First-principles data

compound	space group	theory	Re(ε) at 633 nm	imaginary part of the dielectric constant at a wavelength of 633 nm
Pt3Co2Fe2	Cmmm	r2SCAN	-4.7	31
Mg6Pd2Bi	Immm	r2SCAN	-14	17
ThSi2-type ErSi2	-	r2SCAN	-8.9	24
AuAg3	Pmmn	r2SCAN	-16	3.4